r²SCAN gives monoclinic HoMo2SbO9 (space group C2/c) a mh* (15° from a) of 6.6 m_e and a m* of holes at 15° from the normal to (001) of 17 m_e. r2SCAN+rVV10 predicts that triclinic C18H24CuN12O10V2 (space group P-1) has a m* of holes at 17° from the normal to (001) of 14 m_e and an effective mass of holes at an angle of 5° to [110] of 48 m_e. r²SCAN gives triclinic Bi25O38 (space group P1) an effective mass of holes at an angle of 7° to [1−10] of 21 m_e and an effective mass of holes at an angle of 8° to [110] of 39 m_e. r²SCAN predicts that tetragonal CsCeF6 (space group P42/m) has a mh* (ab plane) of 5.0 m_e and a m*h,∥c of 15 m_e. r2SCAN+rVV10 gives paraelectric SbSI (space group Pnma) a hole effective mass along the b axis of 0.62 m_e, a m*h,∥c of 1.2 m_e and a mh* along a of 1.6 m_e. r2SCAN+rVV10 predicts that triclinic C16H12O5 (space group P-1) has a mh* (5° from a) of 1.5 m_e, an effective mass of holes at an angle of 20° to [11−1] of 13 m_e and an effective mass of holes at an angle of 16° to [111] of 44 m_e. r2SCAN+rVV10 gives C24H24MnN2O8 (space group P-1) a mh* along a of 9.9 m_e. r2SCAN+U gives tetragonal Mg6CoMnO8 (space group P4/mmm) a mh* (ab plane) of 1.5 m_e. r2SCAN+rVV10 predicts that monoclinic C4H4ClN3 (space group P21/c) has a mh* (23° from a) of 5.9 m_e, an effective mass of holes at an angle of 16° to [101] of 13 m_e and a hole effective mass along the b axis of 37 m_e. r2SCAN+rVV10 gives rhombohedral C21H15BiO6 (space group R3) a m*h,∥c of 1.3 m_e. r²SCAN gives trigonal NaBaIrF6 (space group P312) a m*h,∥c of 36 m_e. r2SCAN+U+rVV10 predicts that monoclinic KTiSn2Cl8 (space group P2/m) has an effective mass of holes at an angle of 6° to [101] of 4.7 m_e, an effective mass of holes at an angle of 8° to [10−1] of 40 m_e and a hole effective mass along the b axis of 40 m_e. r2SCAN+rVV10 predicts that NaPbVO4 (space group P21/m) has a m* of holes at 6° from the normal to (001) of 1.2 m_e, a mh* (6° from a) of 2.2 m_e and a hole effective mass along the b axis of 3.2 m_e. r2SCAN+rVV10 gives orthorhombic K2CePd3S6 (space group Fmmm) a mh* along a of 2.0 m_e, a m*h,∥c of 3.0 m_e and a hole effective mass along the b axis of 40 m_e. r2SCAN+rVV10 predicts that monoclinic K2HfBr4Cl2 (space group C2/m) has a hole effective mass along the b axis of 0.75 m_e, a m*h,∥c of 1.2 m_e and a hole effective mass perpendicular to the bc plane of 40 m_e. r²SCAN gives orthorhombic SbO(PO4) (space group Fddd) a mh* along a of 2.5 m_e, a m*h,∥c of 8.7 m_e and a hole effective mass along the b axis of 20 m_e. r²SCAN predicts that tetragonal Ca2CuO2Cl2 (space group I4/mmm) has a mh* (ab plane) of 0.38 m_e. r²SCAN gives Sr(AsF6)F (space group P-1) a mh* along a of 1.1 m_e. r²SCAN predicts that orthorhombic Ca2BN2F (space group Pnma) has a hole effective mass along the b axis of 0.93 m_e, a mh* along a of 1.5 m_e and a m*h,∥c of 1.9 m_e. r2SCAN+rVV10 gives trigonal ZnIn2Se4 (space group P3m1) a mh* (ab plane) of 0.50 m_e. r2SCAN+U gives orthorhombic ScCrO4 (space group C2221) a mh* along a of 3.3 m_e, a m*h,∥c of 5.3 m_e and a hole effective mass along the b axis of 6.9 m_e. r2SCAN+rVV10 predicts that trigonal KNaPuBr6 (space group P-31c) has a mh* (ab plane) of 5.0 m_e and a m*h,∥c of 5.0 m_e. r²SCAN predicts that hexagonal Tl3OsF8 (space group P63mc) has a mh* (ab plane) of 7.6 m_e and a m*h,∥c of 1.7 m_e. r²SCAN gives SrPbZn2O2S2 (space group P3m1) a mh* (ab plane) of 2.2 m_e and a m*h,∥c of 2.7 m_e. r2SCAN+rVV10 gives trigonal Cs3Ag2ScCl8 (space group P-3m1) a mh* (ab plane) of 11 m_e and a m*h,∥c of 7.8 m_e. r²SCAN predicts that Na2CuHgF6 (space group P21/c) has a m* of holes at 3° from the normal to (001) of 5.0 m_e, a hole effective mass along the b axis of 15 m_e and a mh* (3° from a) of 15 m_e. r²SCAN gives tetragonal LiAgO (space group I4/mmm) a mh* (ab plane) of 1.9 m_e and a m*h,∥c of 4.1 m_e. r2SCAN+rVV10 predicts that K3AuH2 (space group P21/m) has a hole effective mass along the b axis of 0.51 m_e, a hole mass 7° off the bc-plane normal of 11 m_e and a mh* (7° from c) of 20 m_e. r²SCAN gives Ti3Ni4Sb4 (space group I-42m) a mh* (ab plane) of 0.68 m_e and a m*h,∥c of 9.2 m_e. r²SCAN gives monoclinic In5GaS6 (space group P21/m) an effective mass of holes at an angle of 2° to [101] of 0.38 m_e, a hole effective mass along the b axis of 0.51 m_e and a mh* (26° from a) of 5.2 m_e. r²SCAN predicts that tetragonal BaCaPa2O7 (space group I-4m2) has a mh* (ab plane) of 1.1 m_e. r²SCAN gives monoclinic KBOF2 (space group P21/c) a m* of holes at 6° from the normal to (001) of 36 m_e.